Compound	Symmetry	System	Method	Remark	Result
Ga₃Bi	P6₃/mmc	-	r2SCAN	-	optical reflectivity R at 450 nm 78 %; optical reflectivity R at 550 nm 79 %; optical reflectivity R at 633 nm 78 %; optical reflectivity R at 650 nm 78 %
BaCu₂InS₄	I4̄2m	-	r2SCAN	-	⟨V_Bader⟩(Ba) 24.9 Å³; ⟨V_Bader⟩(Cu) 15.9 Å³; ⟨V_Bader⟩(In) 17.6 Å³; ⟨V_Bader⟩(S) 26.1 Å³
3R-CuRhO₂	-	oxygen vacancy (V_O)	r2SCAN with HSE06 band edges	further charges may be stable	unpaired electron number in the q = 0 state 0.00; unpaired electron number in the q = -1 state 1
Ca₃Al₂N₄	Pnna	at 300 kelvin	r2SCAN	-	50% thermal conductivity accumulation frequency at 100 nm grain size 105 cm⁻¹; 90% thermal conductivity accumulation frequency at 100 nm grain size 457 cm⁻¹
LaSn₂Se₄	Cmcm	-	r2SCAN+rVV10	-	La 5d contribution to N(E_F) in states per eV per La atom 0.25; La 4f contribution to N(E_F) in states per eV per La atom 0.10; Sn 5s contribution to N(E_F) in states per eV per Sn atom 0.45; Sn 5p contribution to N(E_F) in states per eV per Sn atom 0.11; Se 4p contribution to N(E_F) in states per eV per Se atom 0.40
C₆H₅N₂Cl	P1̄	-	r2SCAN+rVV10	-	distance to the convex hull 303 meV per atom; cohesive energy 4.96 eV atom⁻¹; ρ_calc 1.49 g/cm³
ScTiN₂	R3̄m	spin-orbit: if heavy	r2SCAN with the coupling to phonons	-	electronic heat capacity coefficient calculated with r2SCAN, after any correction for spin-orbit interaction 4.50 mJ/(mol K²)
RbNaNpCl₆	P3̄1c	-	r2SCAN+U	-	average volume per atom 34.2 Å3/atom
Ba₃Rh₃Sn	Cmcm	-	r2SCAN	-	principal EFG component V_zz at the Sn site 14.3 ×10²¹ V/m²; Sn-site field-gradient asymmetry parameter 0.33
La₂Mn₂O₃Te₂	Immm	-	HSE06	-	calculated minimum direct energy gap 2.530 eV; maximum site-projected spin moment 4.230 μ_B
Hf₄TaSb₄	I4/m	-	PBEsol	-	calculated energy gap 0.00 eV
Pm-3m YB6(111) on Fm-3m ScB12(111)	-	-	r2SCAN+rVV10	-	ideal work of separation 3.50 J/m²; shortest nearest-neighbour distance across the interface 1.69 Å; work function of YB₆ minus that of ScB₁₂ -1.92 eV